DFT results

formula, symmetry, functional, remark, bulk-to-shear modulus ratio, longitudinal speed of sound [km/s], sound velocity vT (shear mode) [km/s], Debye velocity [km/s], θ_Debye [K], theoretical minimum κL [W m-1 K-1]
Zr2S3, P21/m, r²SCAN, "metallic, and in good metals electrons carry most of the heat", 1.75, 5.09, 2.90, 3.22, 346, 0.79
LaIrPd, Imma, r²SCAN, "metallic, and in good metals electrons carry most of the heat", 3.29, 4.10, 1.91, 2.15, 238, 0.61
Cu6VWSe8, F-43m, r²SCAN, -, 2.03, 3.24, 1.77, 1.97, 209, 0.48
Gd2O2(CO3), Cmcm, r²SCAN, -, 2.50, 5.56, 2.84, 3.18, 407, 1.2
Y4Ni10Ga21, C2/m, r²SCAN, "metallic, and in good metals electrons carry most of the heat", 1.80, 5.20, 2.94, 3.27, 394, 1.0
Fe4Co, I4/mmm, r²SCAN, "metallic, and in good metals electrons carry most of the heat", 2.01, 6.22, 3.40, 3.79, 500, 1.4
CeVOTe2, C2/m, r²SCAN, "metallic, and in good metals electrons carry most of the heat", 1.88, 4.01, 2.24, 2.49, 262, 0.59
CuVF6, P-1, r²SCAN, -, 1.10, 4.10, 2.63, 2.89, 374, 0.99